DFT results

## MgNi4Ag (F-43m)
r²SCAN results
mean-field critical temperature: 286 K
Curie-Weiss temperature θ$_{CW}$: 286 K
total magnon bandwidth W$_{mag}$: 561 meV

## LaSbSc (#129)
r²SCAN results
mean-field critical temperature: 118 K
Curie-Weiss temperature θ$_{CW}$: 118 K
total magnon bandwidth W$_{mag}$: 212 meV